At the r2SCAN level, monoclinic Y<sub>2</sub>Mg<sub>3</sub>Au<sub>2</sub> in C2/m shows an elastic constant (C46) of -2.7 GPa.